Simulation summary

compound  space group  method  HSE06 Fermi surface complexity factor for electrons  HSE06 conduction-band effective mass in the light-mass direction [m_e]  maximum eigenvalue of the electron effective mass tensor at the HSE06 level [m_e]  minimum vertical separation between the two lowest conduction bands near the CBM (HSE06) [eV]  assured n-type complexity factor calculated with the HSE06 hybrid functional  assured HSE06 electron DOS effective mass [m_e]
InGaN2  I-42d  HSE  0.9  0.13  0.14  2.43  0.9  0.13